Computed values

Q: What does HSE06 give for SnGa3 [Pm-3m, no. 221]?
A: The unit cell volume is 85.23 Å³ and the number of formula units Z is 1.

Q: What does HSE06 give for KBiSe2 [R3m]?
A: The unit cell volume (hexagonal axes, Z = 3) is 369.2 Å³ and the volume per atom is 30.77 Å³.

Q: What does r2SCAN+rVV10 give for Rh4CuNiAl6 [C2/m]?
A: The unit cell volume is 309.8 Å³ and the number of formula units Z is 2.

Task: estimate the PBE result for AlGa4Sb5 [Cm, no. 8].
Answer: unit cell volume (20 atoms) 603.0 Å³ and volume per atom 30.15 Å³